Crystal  Space group  Method  Remark  Result
ZrPd2Zn2  C2/m  r²SCAN  -  stiffness coefficient c44 51.5 GPa; stiffness coefficient c55 38.9 GPa; stiffness coefficient c66 32.9 GPa; stiffness coefficient c15 -25.1 GPa; stiffness coefficient c25 6.5 GPa; stiffness coefficient c35 33.6 GPa
AgAlP2S6  C2  r2SCAN and r2SCAN+rVV10  signs depend on the cell's orientation  purely electronic Pockels coefficient r61 1.54 pm/V; purely electronic Pockels coefficient r12 1.54 pm/V; purely electronic Pockels coefficient r22 -1.40 pm/V; purely electronic Pockels coefficient r32 0.23 pm/V; purely electronic Pockels coefficient r43 0.14 pm/V; purely electronic Pockels coefficient r52 0.03 pm/V